Computed values

| compound | space group | functional | g(E_F) [per eV per atom] |
|---|---|---|---|
| Ag2AlGaY4 | #166 | r²SCAN | 0.58 |
| Sc2Pd9In | P4/mmm | r²SCAN | 0.59 |
| Ir2Sc3Y2 | #12 | r²SCAN | 0.89 |
| FeIn2Pt9 | #123 | r²SCAN | 0.65 |